According to DFT-r2SCAN, BaMnRuAs₂ (#129) has a magnetic moment of 0.00 μB/atom. According to r²SCAN+U, Cu₂CoSiO₅ (#12) has an average volume per atom of 11.4 Å³ per atom. According to DFT-r2SCAN, MgZrNb₂N₄ (#58) has a magnetic moment of 0.00 μB/atom. At the PBE+D3 level, In (Cmce) shows a density of states N(E) averaged over approximately E_F ± 0.2 eV of 0.264 states/eV per atom and a mean magnitude of the group velocity on the Fermi surface of 6.703 10⁵ m/s. According to DFT-r2SCAN, HoZrO₃ (#62) (remark: 4f moments left out) has a magnetic moment of 0.00 μB/atom. According to r²SCAN+rVV10, VNi₂Be₃Si (#129) has an average volume per atom of 9.9 Å³ per atom. At the r²SCAN+rVV10 level, AgScCr₂O₈·2H₂O (#2) shows a magnetic moment of 0.00 μB/atom. At the DFT-r2SCAN level, HfCoAl (Pnma) shows a density ρ of 9.61 g cm⁻³, a decomposition energy ΔE_d (compound minus competing phases) of 40 meV/atom, a cohesive energy of 5.38 eV per atom and a density of states at the Fermi energy of 0.58 per eV per atom. According to PET-OMAD-S (machine-learned potential), YScAlN₃ (#156) (remark: without LO-TO splitting) has an ω_max(Γ) of 675 cm^-1. According to DFT-r2SCAN, NaAlGeO₄ (#7) has a density ρ of 3.16 g cm⁻³ and a cohesive energy of 5.26 eV per atom. According to DFT-r2SCAN, TaVGeC (#187) has a calculated bandgap of 0.00 eV. According to DFT-r2SCAN, rock-salt TaC (Fm-3m) (+2.4% uniaxial strain along [001]) has a room-temperature resistivity of 24.1 uOhm cm. As measured, unstrained TaC (Fm-3m) has a resistivity of 25 μΩ cm (298 K). At the VASP (PBEsol with hybrid band edges) level, niobium-doped WSe₂ with a dopant concentration of 10^19.7 cm⁻³, annealed at 650 °C after growth at 675 °C, an anion share of 0.6 and a hydrogen partial pressure of 10^−0.5 bar shows a log₁₀ of the hole density in cm⁻³ of 18.88, an E_A − E_V of 0.139 eV and a chemical potential excess over saturation of -0.395 eV. At the PET-OMAD-S (machine-learned potential) level, anatase (TiO₂) shows a bulk modulus B of 190 GPa. Experimentally, it has a bulk modulus of 179 GPa (anatase). At the DFT-r2SCAN level, L12 LaPd₃ (under biaxial strain of -3.6% in the (001) plane, other dimensions fixed) (remark: doubtful) shows a density of states N(E) averaged over approximately E_F ± 0.2 eV of 0.215 states/eV per atom. At the DFT-r2SCAN level, Ti₆Ru₇Sb₃ (#156) shows a density ρ of 8.62 g cm⁻³, a decomposition energy ΔE_d (compound minus competing phases) of 16 meV/atom, a cohesive energy of 5.69 eV per atom and a density of states at the Fermi energy of 0.62 per eV per atom. According to DD-r²SCANH with spin-orbit coupling, β-SnF₂ (#19) has a calculated bandgap of 5.54 eV. According to r²SCAN+rVV10, K₂LiGaAs₂ (#59) has a magnetic moment of 0.00 μB/atom. At the DFT-HSE06 level, NaTlO2 (R-3m) shows a calculated E_g^dir of 1.95 eV. According to DFT-r2SCAN, Fe₃RhO₆ (#146) has a maximum on-site magnetic moment of 3.75 Bohr magnetons, a μ_0M_s of 0.57 T and an E(lowest non-FM order) − E(FM) of -223 meV per magnetic atom. At the BEEF-vdW level, A-La₂O₃ shows a magnetic moment of 0.00 μB/atom. At the r²SCAN+rVV10 level, SrTiN₂ (#129) shows a density ρ of 4.72 g cm⁻³, a decomposition energy ΔE_d (compound minus competing phases) of -133 meV/atom and a cohesive energy of 5.79 eV per atom. At the r²SCAN, at 300 K with vibrations level, ThOsBN (P4/nmm) shows an equilibrium volume at 300 K (r2SCAN + phonons) of 14.02 Å³ per atom. At the PET-OMAD-S (machine-learned potential) level, α-MoB2 (P6/mmm) (at 20 GPa) shows a lowest zone-centre optic mode frequency (negative when imaginary) of 367.8 cm^-1.